[GGA-PBEsol] Be₂Zn₃S₄Se (I-4m2): unit-cell volume (20 atoms) = 354.2 Å³, volume per atom = 17.71 Å³
[DFT-LDA] CrV₃ (Fm-3m): unit-cell volume = 192.4 Å³, number of atoms in the cell = 16, volume per atom = 12.03 Å³
[PET-MAD-S 1.6+D3(BJ) (machine-learned potential)] demicheleite-(Cl) (BiSCl) (Pnma): unit-cell volume = 309.1 Å³, number of atoms in the cell = 12, volume per atom = 25.75 Å³
[r²SCAN] Cu₂PSe₃ (C2/m): unit-cell volume = 500.6 Å³, number of atoms in the cell = 24, volume per atom = 20.86 Å³